DFT results

compound; symmetry; functional; result
PbZr₃; #139; PET-MAD-S 1.6 (machine-learned potential); "unit cell volume 183.1 Å³; number of formula units Z 2"
LiHfRhSn; F-43m; HSE; unit cell volume (16 atoms) 259.6 Å³
La₁₂Fe₆Sn; #204; GGA-PBEsol; "unit cell volume 992.6 Å³; number of atoms in the cell 38; volume per atom 26.12 Å³"
Hf₂Mo₂C₃; #12; PET-MAD-S 1.6 (machine-learned potential); unit cell volume (Z = 2) 178.4 Å³